Calculated properties

NbRh3 [#221]
functional: r2SCAN
density of states within about 0.4 eV of the Fermi energy: 0.580 states/eV per atom

potassium tetrachloroplatinate (100) (P4/mmm)/bismuth diselenide (10-1) (C2/m) junction
functional: r2SCAN+rVV10
ideal work of separation: 0.33 J m⁻²
shortest interatomic distance across the interface: 3.16 Å
dipole potential step across the interface: -1.36 eV

Ag3CsS2 [#12]
functional: r2SCAN
second-order elastic constant C44: 15.1 GPa
second-order elastic constant C55: 13.7 GPa
second-order elastic constant C66: 9.8 GPa
second-order elastic constant C15: -3.6 GPa
second-order elastic constant C25: 3.7 GPa
second-order elastic constant C35: 3.3 GPa

Ni3Si2Y [#74]
functional: r2SCAN
ρ_calc: 6.47 g cm⁻³
decomposition energy (negative if stable): 58 meV/atom
cohesive energy Ec: 5.28 eV per atom
total density of states (TDOS) at EF: 0.51 per eV per atom